First-principles data

At the r²SCAN level, Cu<sub>7</sub>Ag (space group Pmmm) shows a free-carrier plasma frequency of 8.6 eV, an rms electron speed at E<sub>F</sub> of 1.10 ×10⁶ m/s, a Fermi-level density of states g(E<sub>F</sub>) summed over spin of 0.28 per eV per atom, a λ<sub>ep</sub> of 0.13, a transport electron-phonon coupling constant of 0.14 and a phonon energy at which the cumulative transport electron-phonon coupling reaches half its total of 17 meV.
According to PBEsol + SOC, LaAu<sub>2</sub>Si<sub>2</sub> (space group I4/mmm) has a free-carrier plasma frequency of 4.7 eV, an rms electron speed at E<sub>F</sub> of 0.76 ×10⁶ m/s, a Fermi-level density of states g(E<sub>F</sub>) summed over spin of 0.28 per eV per atom, a λ<sub>ep</sub> of 0.33, a transport electron-phonon coupling constant of 0.35 and a phonon energy at which the cumulative transport electron-phonon coupling reaches half its total of 8.9 meV.
According to PBEsol + SOC, SrPtSb (space group P-6m2) has a free-carrier plasma frequency of 4.7 eV, an rms electron speed at E<sub>F</sub> of 0.67 ×10⁶ m/s, a Fermi-level density of states g(E<sub>F</sub>) summed over spin of 0.49 per eV per atom, a λ<sub>ep</sub> of 0.54, a transport electron-phonon coupling constant of 0.52 and a phonon energy at which the cumulative transport electron-phonon coupling reaches half its total of 6.9 meV.
At the PBEsol + SOC level, Mg2Pt5B (space group I4mm) shows a ħω_p,a of 4.0 eV and a plasma energy along the c axis of 3.5 eV.
According to r²SCAN, SrPtIn<sub>6</sub> (space group P4/mmm) has a ħω_p,a of 5.5 eV and a plasma energy along the c axis of 4.2 eV.
At the PBEsol + SOC level, CaLa<sub>4</sub>Te<sub>5</sub> (space group I4/mmm) shows a ħω_p,a of 4.3 eV and a plasma energy along the c axis of 3.0 eV.
According to PBEsol + SOC, L12 ScPt<sub>3</sub> (space group Pm-3m) has a free-carrier plasma frequency of 4.6 eV, an rms electron speed at E<sub>F</sub> of 0.41 ×10⁶ m/s, a logarithmic average phonon frequency ω<sub>log</sub> of 14 meV, a λ-weighted rms phonon frequency √⟨ω²⟩ of 15 meV, an electron-phonon coupling constant λ times mean square phonon energy of 71 meV² and an energy below which phonons contribute 50% of the EPC constant λ of 14 meV.
At the r²SCAN level, BaPd (space group Cmcm) shows a free-carrier plasma frequency of 1.6 eV, an rms electron speed at E<sub>F</sub> of 0.46 ×10⁶ m/s, a logarithmic average phonon frequency ω<sub>log</sub> of 7.3 meV, a λ-weighted rms phonon frequency √⟨ω²⟩ of 8.1 meV, an electron-phonon coupling constant λ times mean square phonon energy of 6.1 meV² and an energy below which phonons contribute 50% of the EPC constant λ of 7.3 meV.
At the r²SCAN level, Pd<sub>2</sub>In<sub>3</sub> (space group P-3m1) shows a free-carrier plasma frequency of 5.8 eV, an rms electron speed at E<sub>F</sub> of 0.98 ×10⁶ m/s, a Fermi-level density of states g(E<sub>F</sub>) summed over spin of 0.27 per eV per atom, a λ<sub>ep</sub> of 0.25, a transport electron-phonon coupling constant of 0.25 and a phonon energy at which the cumulative transport electron-phonon coupling reaches half its total of 12 meV.
According to r²SCAN, ScCoC<sub>2</sub> (space group P4/nmm) has a ħω_p,a of 2.5 eV and a plasma energy along the c axis of 3.3 eV.
At the r²SCAN level, BaPd<sub>2</sub>Si<sub>2</sub> (space group Cmcm) shows a free-carrier plasma frequency of 3.4 eV, an rms electron speed at E<sub>F</sub> of 0.63 ×10⁶ m/s, a logarithmic average phonon frequency ω<sub>log</sub> of 14 meV, a λ-weighted rms phonon frequency √⟨ω²⟩ of 21 meV, an electron-phonon coupling constant λ times mean square phonon energy of 120 meV² and an energy below which phonons contribute 50% of the EPC constant λ of 15 meV.
According to r²SCAN, CaBe<sub>13</sub> (space group Fm-3c) has a free-carrier plasma frequency of 3.1 eV, an rms electron speed at E<sub>F</sub> of 0.58 ×10⁶ m/s, a logarithmic average phonon frequency ω<sub>log</sub> of 55 meV, a λ-weighted rms phonon frequency √⟨ω²⟩ of 61 meV, an electron-phonon coupling constant λ times mean square phonon energy of 720 meV² and an energy below which phonons contribute 50% of the EPC constant λ of 60 meV.
At the r²SCAN level, rock-salt ThC (space group Fm-3m) shows a free-carrier plasma frequency of 3.4 eV, an rms electron speed at E<sub>F</sub> of 0.47 ×10⁶ m/s, a Fermi-level density of states g(E<sub>F</sub>) summed over spin of 0.40 per eV per atom, a λ<sub>ep</sub> of 0.70, a transport electron-phonon coupling constant of 0.73 and a phonon energy at which the cumulative transport electron-phonon coupling reaches half its total of 28 meV.
According to r²SCAN, Cu<sub>7</sub>Ge (space group Fm-3m) has a free-carrier plasma frequency of 6.3 eV, an rms electron speed at E<sub>F</sub> of 0.88 ×10⁶ m/s, a Fermi-level density of states g(E<sub>F</sub>) summed over spin of 0.23 per eV per atom, a λ<sub>ep</sub> of 0.21, a transport electron-phonon coupling constant of 0.22 and a phonon energy at which the cumulative transport electron-phonon coupling reaches half its total of 17 meV.
According to PBEsol + SOC, TiAl3-type HfGa<sub>3</sub> has a ħω_p,a of 5.5 eV and a plasma energy along the c axis of 5.0 eV.
At the r²SCAN level, Hf2PdSb3 (space group P-4m2) shows a ħω_p,a of 4.7 eV and a plasma energy along the c axis of 1.7 eV.
At the GGA-PBEsol level, GdZnSn<sub>2</sub> (space group P4/nmm) shows a plasma frequency per spin channel of 3.1 eV, a Fermi-level DOS for each spin direction of 0.22 per eV per atom, a spin-resolved e–ph coupling parameter, either spin of 0.51 and a λ<sub>tr</sub> (each spin) of 0.53.
According to r²SCAN, VSiAs (space group P4/nmm) has a free-carrier plasma frequency of 1.9 eV, an rms electron speed at E<sub>F</sub> of 0.36 ×10⁶ m/s, a Fermi-level density of states g(E<sub>F</sub>) summed over spin of 0.16 per eV per atom, a λ<sub>ep</sub> of 0.10, a transport electron-phonon coupling constant of 0.11 and a phonon energy at which the cumulative transport electron-phonon coupling reaches half its total of 24 meV.
According to r²SCAN, SmPtSn (space group P-62m) has a free-carrier plasma frequency of 2.7 eV, an rms electron speed at E<sub>F</sub> of 0.46 ×10⁶ m/s, a Fermi-level density of states g(E<sub>F</sub>) summed over spin of 0.29 per eV per atom, a λ<sub>ep</sub> of 0.20, a transport electron-phonon coupling constant of 0.23 and a phonon energy at which the cumulative transport electron-phonon coupling reaches half its total of 10 meV.
At the r²SCAN level, Ta4C3 (space group R3m) shows a ħω_p,a of 2.1 eV and a plasma energy along the c axis of 1.8 eV.
At the r²SCAN level, ZrMoP (space group P-62m) shows a ħω_p,a of 2.0 eV and a plasma energy along the c axis of 3.0 eV.
According to PBEsol + SOC, fluorite-type PtGa2 (space group Fm-3m) has a free-carrier plasma frequency of 7.9 eV, an rms electron speed at E<sub>F</sub> of 1.04 ×10⁶ m/s, a Fermi-level density of states g(E<sub>F</sub>) summed over spin of 0.38 per eV per atom, a λ<sub>ep</sub> of 0.65, a transport electron-phonon coupling constant of 0.64 and a phonon energy at which the cumulative transport electron-phonon coupling reaches half its total of 7.5 meV.
At the r²SCAN level, CrB-type ZrAl (space group Cmcm) shows a free-carrier plasma frequency of 4.5 eV, an rms electron speed at E<sub>F</sub> of 0.51 ×10⁶ m/s, a Fermi-level density of states g(E<sub>F</sub>) summed over spin of 0.59 per eV per atom, a λ<sub>ep</sub> of 0.44, a transport electron-phonon coupling constant of 0.54 and a phonon energy at which the cumulative transport electron-phonon coupling reaches half its total of 16 meV.
At the r²SCAN level, Ir<sub>2</sub>ZrIn (space group I4/mmm) shows a free-carrier plasma frequency of 5.2 eV, an rms electron speed at E<sub>F</sub> of 0.87 ×10⁶ m/s, a logarithmic average phonon frequency ω<sub>log</sub> of 13 meV, a λ-weighted rms phonon frequency √⟨ω²⟩ of 16 meV, an electron-phonon coupling constant λ times mean square phonon energy of 47 meV² and an energy below which phonons contribute 50% of the EPC constant λ of 13 meV.